First-principles data

compound & space group & method & result \\
\hline
TaTiC$_{2}$ & Pmmn & PBEsol & cell volume V (8 atoms) 83.60 Å³ \\
Sn$_{4}$PbGeSi$_{2}$ & Cm & HSEsol & cell volume V (Z = 2) 463.5 Å³ \\
InGa$_{3}$N$_{3}$As & P3m1 & r2SCAN & cell volume V (Z = 1) 119.5 Å³ \\
Na2Cd3Se3S & R3m & PBEsol & cell volume V (hexagonal axes, Z = 3) 724.8 Å³; volume per atom 26.85 Å³ \\
orthorhombic AgF$_{2}$ & - & r2SCAN+D3(BJ) & cell volume V (Z = 4) 163.5 Å³ \\
Ge$_{3}$C$_{2}$ & Cm & PBE & cell volume V (Z = 4) 283.3 Å³ \\
ZrGeO$_{4}$ & I4$_{1}$/amd & SCAN & cell volume V (Z = 4) 284.9 Å³; volume per atom 11.87 Å³ \\
LuCu$_{5}$S$_{4}$ & P2$_{1}$/m & HSE06 & cell volume V 345.8 Å³; number of atoms in the cell 20 \\
CaNi4Sn & F-43m & r2SCAN & cell volume V (Z = 4) 339.6 Å³; volume per atom 14.15 Å³ \\
TaIr & P4/mmm & PBEsol & cell volume V 31.23 Å³; number of formula units Z 1 \\
bcc Mo & - & PBEsol & cell volume V (2 atoms) 30.72 Å³ \\
Ti$_{4}$Ga$_{5}$Sn & P4/m & r2SCAN & cell volume V 162.5 Å³; number of atoms in the cell 10 \\
BeIn$_{4}$Ga$_{2}$F$_{8}$ & I$\bar{4}$m2 & r2SCAN+rVV10 & cell volume V 581.1 Å³; number of atoms in the cell 30 \\
MgSrCu$_{2}$ & P6$_{3}$/mmc & r2SCAN & cell volume V 183.8 Å³; number of atoms in the cell 8 \\
In$_{2}$GaAs$_{2}$Sb & P$\bar{3}$m1 & r2SCAN & cell volume V (Z = 1) 139.9 Å³ \\
SrCa$_{3}$Zn$_{2}$ & P4mm & r2SCAN+SOC & cell volume V 191.9 Å³; number of formula units Z 1; volume per atom 31.99 Å³ \\
Zr$_{3}$S$_{3}$SeTe$_{2}$ & Cm & r2SCAN+D3(BJ) & cell volume V 474.8 Å³; number of formula units Z 2 \\
Al$_{4}$B$_{4}$Sb$_{5}$As$_{3}$ & P3m1 & MACE-MPA-0 (machine-learned potential) & cell volume V 347.9 Å³; number of formula units Z 1 \\
cubic SrTiO3 & Pm-3m & rSCAN & cell volume V (Z = 1) 59.70 Å³; volume per atom 11.94 Å³ \\
Cs$_{2}$KMoCl$_{6}$ & Fm$\bar{3}$m & MACE-MPA-0+D3(BJ) (machine-learned potential) & cell volume V 1270 Å³; number of atoms in the cell 40; volume per atom 31.75 Å³ \\
Mg$_{4}$MnBi$_{2}$Te$_{2}$ & P3m1 & r2SCAN+rVV10 & cell volume V (9 atoms) 265.3 Å³ \\
Nb4Au & Fmmm & MS-PBEl & cell volume V (20 atoms) 351.2 Å³; volume per atom 17.56 Å³ \\
Cu$_{7}$Cr$_{8}$VO$_{32}$ & P$\bar{1}$ & r2SCAN+U & cell volume V (Z = 1) 562.6 Å³; volume per atom 11.72 Å³ \\
Bi$_{4}$PO$_{4}$Cl & C2/m & MACE-MPA-0 (machine-learned potential) & cell volume V (20 atoms) 404.7 Å³ \\